Simulation summary

| Compound | Symmetry | System | Theory | Remark | Electron effective mass [m0] | observed |
|---|---|---|---|---|---|---|
| Rb3Ti2Cl9 | Cmc2_1 | - | r²SCAN+U+rVV10 | - | 5.80 | - |
| ordered Cd0.5Hg0.25Zn0.25Te | Amm2 | - | TASK | - | 0.10 | - |
| LiRhSe2 | P-3m1 | - | PBEsol | doubtful | 0.25 | - |
| stibnite Sb2S3 | - | -1.5% biaxial strain in the (100) plane | rev-vdW-DF2 | doubtful | 0.42 | - |
| Cd2GeO4 | Pbam | - | r2SCAN | - | 0.18 | Cd2GeO4 (amorphous): electron mass 0.33 m_e |
| RbPb2NpCl8 | Pmmm | - | r²SCAN+rVV10 | - | 23.00 | - |
| SrLi2GeS2Se2 | C2 | - | r2SCAN | - | 0.42 | - |
| thortveitite (Sc2Si2O7) | C2/m | - | r2SCAN | - | 1.96 | - |
| Mn2ScS4 | P4_1 | - | r2SCAN | - | 15.00 | - |
| InGeTaO6 | P-31c | - | r2SCAN | - | 0.42 | - |
| LaZn3P3 | P6_3/mmc | - | r2SCAN | - | 0.51 | - |
| C14H16Cl2PtS2 | P-1 | - | r²SCAN+rVV10 | - | 3.20 | - |
| KFe2VCl8 | P-1 | - | r²SCAN+U+rVV10 | - | 26.00 | - |
| Sr2AuAs | R-3m | - | r²SCAN+rVV10 | - | 0.26 | - |
| ScTaSi2O8 | I-4m2 | - | r2SCAN | - | 2.20 | - |
| CsMnMo2O8 | C2/m | - | r²SCAN+U | - | 36.00 | - |
| KMnF3 | Imma | - | r²SCAN+U | - | 0.53 | - |
| RbZnP | P6_3/mmc | - | TM | doubtful | 0.17 | - |
| MgBeZn2Se4 | Aem2 | - | PBEsol | - | 0.15 | - |
| Li2BaNb2O7 | C2/m | - | r2SCAN | - | 0.60 | - |
| BAl4Sb5 | Cm | - | PBEsol | - | 0.28 | - |
| Rb2PtBr4 | I4/mmm | - | r²SCAN+rVV10 | - | 0.84 | - |
| CaCrAs2O7 | P2_1/c | - | r²SCAN+U | - | 0.53 | - |
| LuGaH4F2 | I4/mmm | - | r2SCAN | doubtful | 0.41 | - |